Simulation summary

LaBi$_3$V$_4$O$_{16}$ (C222) | r²SCAN | hole mass (along a) 0.75 m_e | hole mass (along b) 4.2 m_e | hole mass (along c) 29 m_e
C10H15NO2 (P-1) | r²SCAN+rVV10 | hole mass (at 25° from [1−10]) 3.8 m_e | hole mass (at 12° from [110]) 6.7 m_e | hole mass (normal to the ab plane) 40 m_e
C$_{18}$H$_{22}$N$_2$O$_{10}$ (P$\bar{1}$) | r²SCAN+rVV10 | hole mass (at 2° from a) 1.5 m_e | hole mass (at 15° from [01−1]) 5.6 m_e | hole mass (at 19° from [111]) 49 m_e
CaZnGeO4 (Cmcm) | r²SCAN | hole mass (along a) 1.3 m_e | hole mass (along c) 4.0 m_e
PdRuF$_6$ (P$\bar{3}$1c) | r²SCAN | hole mass (in the ab plane) 8.8 m_e | hole mass (along c) 2.7 m_e
SnSiS3 (P21/c) | r²SCAN+rVV10 | hole mass (along b) 0.55 m_e | hole mass (at 4° from [10−1]) 1.2 m_e | hole mass (along [101]) 4.5 m_e
YInBr$_4$ (C2/m) | r²SCAN+rVV10 | hole mass (at 2° from c) 0.42 m_e | hole mass (along b) 2.3 m_e | hole mass (at 2° from the normal to the bc plane) 26 m_e
GaTeSe$_2$ (Pm) | r²SCAN+rVV10 | hole mass (along b) 0.37 m_e | hole mass (at 13° from the normal to the bc plane) 8.0 m_e | hole mass (at 13° from c) 20 m_e
CsLiHg$_2$Cl$_6$ (R$\bar{3}$) | r²SCAN+rVV10 | hole mass (in the ab plane) 3.4 m_e
Ba$_2$TbInS$_5$ (Cmc2$_1$) | r²SCAN+rVV10 | hole mass (along b) 0.61 m_e | hole mass (along c) 3.1 m_e | hole mass (along a) 3.2 m_e
grossite (CaAl$_4$O$_7$) | r²SCAN | hole mass (at 17° from a) 4.2 m_e | hole mass (along b) 5.5 m_e | hole mass (at 17° from the normal to the ab plane) 8.8 m_e
CsNiNbO2F4 (C2) | r²SCAN+U | hole mass (along c) 3.2 m_e